First-principles data

compound  space group  case  functional  remark  result
In2S (indium(I) sulfide)  P31m  electron carriers  HSE06 + spin-orbit coupling  -  Seebeck coefficient at 300 K (doping 1e+18 per cm³) 62 μV/K; Seebeck coefficient at 300 K (doping 1e+19 per cm³) 62 μV/K; Seebeck coefficient at 300 K (doping 1e+20 per cm³) 48 μV/K; Seebeck coefficient at 300 K (doping 1e+21 per cm³) -38 μV/K
BaLu2O4  Fd-3m  holes  r²SCAN + spin-orbit coupling  -  Seebeck coefficient at 300 K (doping 1e+18 per cm³) 734 μV/K; Seebeck coefficient at 300 K (doping 1e+19 per cm³) 536 μV/K; Seebeck coefficient at 300 K (doping 1e+20 per cm³) 338 μV/K; Seebeck coefficient at 300 K (doping 1e+21 per cm³) 151 μV/K
Ruddlesden–Popper Sr3Ti2O7  I4/mmm  p-type transport  HSE06 + spin-orbit coupling  -  Seebeck coefficient at 300 K (doping 1e+18 per cm³) 627 μV/K; Seebeck coefficient at 300 K (doping 1e+19 per cm³) 429 μV/K; Seebeck coefficient at 300 K (doping 1e+20 per cm³) 240 μV/K; Seebeck coefficient at 300 K (doping 1e+21 per cm³) 116 μV/K
LiBaGe2  Pnma  electron carriers  r²SCAN + spin-orbit coupling  The undoped crystal's own electrons and holes change the coefficient by 10 μV/K or more up to 10²¹ per cm³ at 300 K, up to 10²¹ at 600 K and up to 10²¹ at 900 K, and the second set's often at heavier doping and lower temperature too. Those values, of which some even have their sign reversed, hang on the overlap, and on giving electrons and holes the same relaxation time. r2SCAN can close a real gap. HSE06 gives these bands no gap  Seebeck coefficient at 300 K (doping 1e+18 per cm³) 1 μV/K; Seebeck coefficient at 300 K (doping 1e+19 per cm³) 1 μV/K; Seebeck coefficient at 300 K (doping 1e+20 per cm³) 1 μV/K; Seebeck coefficient at 300 K (doping 1e+21 per cm³) 2 μV/K
Ti3Pt4Sb4  I-42m  p-type transport  HSE06 + spin-orbit coupling  -  Seebeck coefficient at 300 K (doping 1e+18 per cm³) 620 μV/K; Seebeck coefficient at 300 K (doping 1e+19 per cm³) 423 μV/K; Seebeck coefficient at 300 K (doping 1e+20 per cm³) 236 μV/K; Seebeck coefficient at 300 K (doping 1e+21 per cm³) 93 μV/K
Ag3SeO3F3  R3  electron carriers  HSE06 + spin-orbit coupling  -  Seebeck coefficient at 300 K (doping 1e+18 per cm³) -374 μV/K; Seebeck coefficient at 300 K (doping 1e+19 per cm³) -184 μV/K; Seebeck coefficient at 300 K (doping 1e+20 per cm³) -59 μV/K
SrSnF6  Fm-3m  electron carriers  r²SCAN + spin-orbit coupling  -  Seebeck coefficient at 300 K (doping 1e+18 per cm³) -450 μV/K; Seebeck coefficient at 300 K (doping 1e+19 per cm³) -256 μV/K; Seebeck coefficient at 300 K (doping 1e+20 per cm³) -94 μV/K; Seebeck coefficient at 300 K (doping 1e+21 per cm³) -22 μV/K
BaGaGeH  P3m1  p-type transport  r²SCAN + spin-orbit coupling  The undoped crystal's own electrons and holes change the coefficient by 10 μV/K or more up to 10¹⁸ per cm³ at 600 K and up to 10¹⁹ at 900 K, and the second set's often at heavier doping and lower temperature too. Those values, of which some even have their sign reversed, hang on the gap, and on giving electrons and holes the same relaxation time. r2SCAN usually makes a gap too narrow. HSE06 gives these bands a gap of 0.81 eV  Seebeck coefficient at 300 K (doping 1e+18 per cm³) 400 μV/K; Seebeck coefficient at 300 K (doping 1e+19 per cm³) 224 μV/K; Seebeck coefficient at 300 K (doping 1e+20 per cm³) 99 μV/K; Seebeck coefficient at 300 K (doping 1e+21 per cm³) 44 μV/K
Ag2MgGeSe4  I-4  p-type transport  r²SCAN + spin-orbit coupling  The undoped crystal's own electrons and holes change the coefficient by 10 μV/K or more up to 10¹⁸ per cm³ at 900 K, and the second set's often at heavier doping and lower temperature too. Those values hang on the gap, and on giving electrons and holes the same relaxation time. r2SCAN usually makes a gap too narrow. HSE06 gives these bands a gap of 1.54 eV  Seebeck coefficient at 300 K (doping 1e+18 per cm³) 516 μV/K; Seebeck coefficient at 300 K (doping 1e+19 per cm³) 325 μV/K; Seebeck coefficient at 300 K (doping 1e+20 per cm³) 174 μV/K; Seebeck coefficient at 300 K (doping 1e+21 per cm³) 88 μV/K
langasite-type La3Ga5SnO14  -  electron carriers  r²SCAN + spin-orbit coupling  -  Seebeck coefficient at 300 K (doping 1e+18 per cm³) -382 μV/K; Seebeck coefficient at 300 K (doping 1e+19 per cm³) -194 μV/K; Seebeck coefficient at 300 K (doping 1e+20 per cm³) -59 μV/K
Ga4Se3S  P6_3mc  electron carriers  r²SCAN + spin-orbit coupling  -  Seebeck coefficient at 300 K (doping 1e+18 per cm³) -515 μV/K; Seebeck coefficient at 300 K (doping 1e+19 per cm³) -319 μV/K; Seebeck coefficient at 300 K (doping 1e+20 per cm³) -144 μV/K; Seebeck coefficient at 300 K (doping 1e+21 per cm³) -47 μV/K
Na2Ga2GeS6  Fdd2  p-type transport  HSE06 + spin-orbit coupling  -  Seebeck coefficient at 300 K (doping 1e+18 per cm³) 541 μV/K; Seebeck coefficient at 300 K (doping 1e+19 per cm³) 346 μV/K; Seebeck coefficient at 300 K (doping 1e+20 per cm³) 180 μV/K; Seebeck coefficient at 300 K (doping 1e+21 per cm³) 93 μV/K
anticotunnite magnesium silicide  -  p-type transport  r²SCAN + spin-orbit coupling  The undoped crystal's own electrons and holes change the coefficient by 10 μV/K or more up to 10²¹ per cm³ at 300 K, up to 10²¹ at 600 K and up to 10²¹ at 900 K, and the second set's often at heavier doping and lower temperature too. Those values hang on the overlap, and on giving electrons and holes the same relaxation time. r2SCAN can close a real gap  Seebeck coefficient at 300 K (doping 1e+18 per cm³) 7 μV/K; Seebeck coefficient at 300 K (doping 1e+19 per cm³) 7 μV/K; Seebeck coefficient at 300 K (doping 1e+20 per cm³) 9 μV/K; Seebeck coefficient at 300 K (doping 1e+21 per cm³) 15 μV/K
Tl2PbCr2O8  R-3m  electrons  HSE06 + spin-orbit coupling  -  Seebeck coefficient at 300 K (doping 1e+18 per cm³) -594 μV/K; Seebeck coefficient at 300 K (doping 1e+19 per cm³) -396 μV/K; Seebeck coefficient at 300 K (doping 1e+20 per cm³) -200 μV/K; Seebeck coefficient at 300 K (doping 1e+21 per cm³) -40 μV/K
Sr2GaGeP  P21/m  holes  r²SCAN + spin-orbit coupling  The undoped crystal's own electrons and holes change the coefficient by 10 μV/K or more up to 10¹⁸ per cm³ at 300 K, up to 10¹⁹ at 600 K and up to 10²⁰ at 900 K, and the second set's often at heavier doping and lower temperature too. Those values hang on the gap, and on giving electrons and holes the same relaxation time. r2SCAN usually makes a gap too narrow. HSE06 gives these bands a gap of 0.39 eV  Seebeck coefficient at 300 K (doping 1e+18 per cm³) 181 μV/K; Seebeck coefficient at 300 K (doping 1e+19 per cm³) 183 μV/K; Seebeck coefficient at 300 K (doping 1e+20 per cm³) 62 μV/K
CuPtRhS4  Imma  holes  r²SCAN + spin-orbit coupling  The undoped crystal's own electrons and holes change the coefficient by 10 μV/K or more up to 10¹⁹ per cm³ at 600 K and up to 10²⁰ at 900 K, and the second set's often at heavier doping and lower temperature too. Those values, of which some even have their sign reversed, hang on the gap, and on giving electrons and holes the same relaxation time. r2SCAN usually makes a gap too narrow. HSE06 gives these bands a gap of 1.32 eV  Seebeck coefficient at 300 K (doping 1e+18 per cm³) 767 μV/K; Seebeck coefficient at 300 K (doping 1e+19 per cm³) 569 μV/K; Seebeck coefficient at 300 K (doping 1e+20 per cm³) 371 μV/K; Seebeck coefficient at 300 K (doping 1e+21 per cm³) 173 μV/K
Ba2LaSbO6  R-3  p-type transport  r²SCAN + spin-orbit coupling  -  Seebeck coefficient at 300 K (doping 1e+18 per cm³) 797 μV/K; Seebeck coefficient at 300 K (doping 1e+19 per cm³) 599 μV/K; Seebeck coefficient at 300 K (doping 1e+20 per cm³) 400 μV/K; Seebeck coefficient at 300 K (doping 1e+21 per cm³) 199 μV/K
CdSnF6  R-3  p-type transport  HSE06 + spin-orbit coupling  -  Seebeck coefficient at 300 K (doping 1e+18 per cm³) 776 μV/K; Seebeck coefficient at 300 K (doping 1e+19 per cm³) 577 μV/K; Seebeck coefficient at 300 K (doping 1e+20 per cm³) 379 μV/K; Seebeck coefficient at 300 K (doping 1e+21 per cm³) 183 μV/K
Li2AlO(BO3)  P2_1/c  electron carriers  r²SCAN + spin-orbit coupling  -  Seebeck coefficient at 300 K (doping 1e+18 per cm³) -421 μV/K; Seebeck coefficient at 300 K (doping 1e+19 per cm³) -229 μV/K; Seebeck coefficient at 300 K (doping 1e+20 per cm³) -77 μV/K
YAG (YAG)  Ia-3d  electron carriers  r²SCAN + spin-orbit coupling  -  Seebeck coefficient at 300 K (doping 1e+18 per cm³) -502 μV/K; Seebeck coefficient at 300 K (doping 1e+19 per cm³) -306 μV/K; Seebeck coefficient at 300 K (doping 1e+20 per cm³) -131 μV/K; Seebeck coefficient at 300 K (doping 1e+21 per cm³) -29 μV/K
MgMo3S4  P-1  p-type transport  r²SCAN + spin-orbit coupling  The undoped crystal's own electrons and holes change the coefficient by 10 μV/K or more up to 10¹⁸ per cm³ at 900 K, and the second set's often at heavier doping and lower temperature too. Those values hang on the gap, and on giving electrons and holes the same relaxation time. r2SCAN usually makes a gap too narrow. HSE06 gives these bands a gap of 1.89 eV  Seebeck coefficient at 300 K (doping 1e+18 per cm³) 648 μV/K; Seebeck coefficient at 300 K (doping 1e+19 per cm³) 450 μV/K; Seebeck coefficient at 300 K (doping 1e+20 per cm³) 262 μV/K; Seebeck coefficient at 300 K (doping 1e+21 per cm³) 102 μV/K
BaBi2Nb2O9  I4/mmm  electrons  r²SCAN + spin-orbit coupling  -  Seebeck coefficient at 300 K (doping 1e+18 per cm³) -493 μV/K; Seebeck coefficient at 300 K (doping 1e+19 per cm³) -298 μV/K; Seebeck coefficient at 300 K (doping 1e+20 per cm³) -122 μV/K; Seebeck coefficient at 300 K (doping 1e+21 per cm³) -46 μV/K
TcO3F (pertechnetyl fluoride)  P2_1/c  electron carriers  r²SCAN + spin-orbit coupling  -  Seebeck coefficient at 300 K (doping 1e+18 per cm³) -706 μV/K; Seebeck coefficient at 300 K (doping 1e+19 per cm³) -508 μV/K; Seebeck coefficient at 300 K (doping 1e+20 per cm³) -312 μV/K; Seebeck coefficient at 300 K (doping 1e+21 per cm³) -133 μV/K
ZnGa2Te2S2  P1  p-type transport  HSE06 + spin-orbit coupling  -  Seebeck coefficient at 300 K (doping 1e+18 per cm³) 509 μV/K; Seebeck coefficient at 300 K (doping 1e+19 per cm³) 314 μV/K; Seebeck coefficient at 300 K (doping 1e+20 per cm³) 143 μV/K; Seebeck coefficient at 300 K (doping 1e+21 per cm³) 46 μV/K
In2Te3 (indium(III) telluride)  Imm2  p-type transport  r²SCAN + spin-orbit coupling  The undoped crystal's own electrons and holes change the coefficient by 10 μV/K or more up to 10¹⁸ per cm³ at 600 K and up to 10¹⁹ at 900 K, and the second set's often at heavier doping and lower temperature too. Those values, of which some even have their sign reversed, hang on the gap, and on giving electrons and holes the same relaxation time. r2SCAN usually makes a gap too narrow. HSE06 gives these bands a gap of 0.86 eV  Seebeck coefficient at 300 K (doping 1e+18 per cm³) 516 μV/K; Seebeck coefficient at 300 K (doping 1e+19 per cm³) 322 μV/K; Seebeck coefficient at 300 K (doping 1e+20 per cm³) 142 μV/K; Seebeck coefficient at 300 K (doping 1e+21 per cm³) 23 μV/K
NaPF6 (sodium hexafluorophosphate)  Fm-3m  p-type transport  HSE06 + spin-orbit coupling  The holes are so heavy that they may hop rather than move in bands, which the calculation assumes  Seebeck coefficient at 300 K (doping 1e+18 per cm³) 858 μV/K; Seebeck coefficient at 300 K (doping 1e+19 per cm³) 660 μV/K; Seebeck coefficient at 300 K (doping 1e+20 per cm³) 461 μV/K; Seebeck coefficient at 300 K (doping 1e+21 per cm³) 262 μV/K
Ba3CaO4  Amm2  holes  r²SCAN + spin-orbit coupling  -  Seebeck coefficient at 300 K (doping 1e+18 per cm³) 629 μV/K; Seebeck coefficient at 300 K (doping 1e+19 per cm³) 433 μV/K; Seebeck coefficient at 300 K (doping 1e+20 per cm³) 250 μV/K; Seebeck coefficient at 300 K (doping 1e+21 per cm³) 107 μV/K
CsAu3S2  P-3m1  p-type transport  HSE06 + spin-orbit coupling  -  Seebeck coefficient at 300 K (doping 1e+18 per cm³) 474 μV/K; Seebeck coefficient at 300 K (doping 1e+19 per cm³) 284 μV/K; Seebeck coefficient at 300 K (doping 1e+20 per cm³) 119 μV/K; Seebeck coefficient at 300 K (doping 1e+21 per cm³) 34 μV/K
Sc(NH3)Cl3  P-1  p-type transport  r²SCAN + spin-orbit coupling  -  Seebeck coefficient at 300 K (doping 1e+18 per cm³) 634 μV/K; Seebeck coefficient at 300 K (doping 1e+19 per cm³) 436 μV/K; Seebeck coefficient at 300 K (doping 1e+20 per cm³) 242 μV/K; Seebeck coefficient at 300 K (doping 1e+21 per cm³) 84 μV/K
diopside (calcium magnesium metasilicate)  -  electron carriers  HSE06 + spin-orbit coupling  -  Seebeck coefficient at 300 K (doping 1e+18 per cm³) -389 μV/K; Seebeck coefficient at 300 K (doping 1e+19 per cm³) -199 μV/K; Seebeck coefficient at 300 K (doping 1e+20 per cm³) -62 μV/K
Cs2Cd(SeO3)2  R-3m  electron carriers  HSE06 + spin-orbit coupling  -  Seebeck coefficient at 300 K (doping 1e+18 per cm³) -462 μV/K; Seebeck coefficient at 300 K (doping 1e+19 per cm³) -268 μV/K; Seebeck coefficient at 300 K (doping 1e+20 per cm³) -103 μV/K; Seebeck coefficient at 300 K (doping 1e+21 per cm³) -17 μV/K
HgCdSe2  Cm  electrons  r²SCAN + spin-orbit coupling  The undoped crystal's own electrons and holes change the coefficient by 10 μV/K or more up to 10¹⁸ per cm³ at 600 K and up to 10¹⁹ at 900 K, and the second set's often at heavier doping and lower temperature too. Those values hang on the gap, and on giving electrons and holes the same relaxation time. r2SCAN usually makes a gap too narrow. HSE06 gives these bands a gap of 0.54 eV  Seebeck coefficient at 300 K (doping 1e+18 per cm³) -88 μV/K; Seebeck coefficient at 300 K (doping 1e+19 per cm³) -40 μV/K